The 121Sb Mössbauer effect in Pd$_6$InSb (space group P4/mmm) was studied in r2SCAN meta-GGA, where its isomer shift at Sb nuclei (InSb standard) equals 0.34 mm/s, its signed quadrupole coupling constant (QCC) of Sb equals 0.09 mm/s, its V$_{zz}$(Sb) equals -0.20 ×10²¹ V/m² and its asymmetry parameter η of the Sb EFG tensor equals 0.00.

Within r2SCAN with HSE06 band edges, F on O's site in YB3O6 (space group Ibam) (site 8j at 0.07 0.16 0, in the growth that favours it most) is found to have a formation energy at the VBM for charge state +1 of -2.47 eV, a formation energy at the VBM for charge state 0 of 2.55 eV and a formation energy at the VBM for charge state -1 of 6.67 eV.

Cd on Cu's site in stannite Cu2CdGeSe4 (space group I-42m) was studied in HSE06 hybrid DFT (remark: further charges may be stable), where its transition level ε(+1/0) measured from the VBM equals 0.85 eV and its transition level ε(+1/0) measured down from the CBM equals 0.00 eV.

Within r2SCAN meta-GGA, PtAu$_2$Al$_6$ (space group Immm) is found to have a VLT (10 nm film) of 70 %, a hyperbolic spectral bandwidth Δ(ħω) of 0.00 eV and a ⟨ε$_2$^inter⟩ (800–2500 nm) of 17.

Within r2SCAN with HSE06 band edges, the YSi/Si (001) interface, with Cl segregation (remark: this method failed its lab check) is found to have an electron Schottky barrier of 0.49 eV and a hole Schottky barrier of 0.63 eV.

Rb2LiLuCl6 (space group Fm-3m) was studied in r2SCAN+rVV10 shifted to the HSE06 gap, where its lowest photon energy with direct absorption coefficient α$_{dir}$ ≥ 10 μm⁻¹ equals 7.05 eV, its direct-transition absorption coefficient α(589 nm) equals 0.00 per μm and its ideal solar cell efficiency for a 0.5 μm thick absorber with direct absorption only equals 0.0 %.

Cs3Tb2DyS6 (space group C2/m) was studied in r2SCAN+rVV10, where its minimum Dy–S interatomic distance equals 2.76 Å, its minimum Tb–S interatomic distance equals 2.77 Å and its minimum Cs–S interatomic distance equals 3.46 Å.

Ba$_2$LaPaO$_6$ (space group P2$_1$/c) was studied in r2SCAN shifted to the HSE06 gap, where its index of refraction at 589 nm almost perpendicular to the ab-plane equals 1.95, its refractive index at 589 nm for light polarized along b equals 1.96 and its refractive index at 589 nm in a direction 3° from the a axis equals 1.97.